Formula & Space group & Method & Remark & Result \\
\hline
TaK₃S₄ & Pnma, #62 & r2SCAN+rVV10 & - & electron m* (∥ a) 2.0 m₀; effective mass of electrons along the crystallographic c axis 2.7 m₀; electron effective mass me* along the b direction 3.6 m₀ \\
In₃Ni₂Sr₂ & C2/m, #12 & r²SCAN & - & spectral reflectance R(λ) at 450 nm 48 %; spectral reflectance R(λ) at 550 nm 52 %; spectral reflectance R(λ) at 633 nm 53 %; spectral reflectance R(λ) at 650 nm 54 % \\
Al₈FeSc₂ & P4/mmm, #123 & r²SCAN & metallic, and in good metals electrons carry most of the heat & B/G 1.24; speed of longitudinal sound waves 7.79 km s⁻¹; shear sound velocity 4.86 km s⁻¹; vm 5.35 km s⁻¹; Debye temperature θD 625 K; κph,min 1.5 W/mK \\
CrSe₃O₈H & P2₁/c, #14 & r2SCAN+U & - & Vzz(Cr) 0.44 ×10²¹ V/m²; Cr-site field-gradient asymmetry parameter 0.58; size of the Cr NMR quadrupolar coupling CQ 1.61 MHz; highest Cr NQR frequency 0.850 MHz; Vzz(H) 2.82 ×10²¹ V/m²; H-site field-gradient asymmetry parameter 0.18 \\